DFT results

Compound, Symmetry, Functional, "Volume of the unit cell (hexagonal axes, 21 atoms) [Å³]", Volume per atom [Å³]
rhombohedral Lu2H3Br2, #166, r²SCAN+rVV10, 329.5, 15.69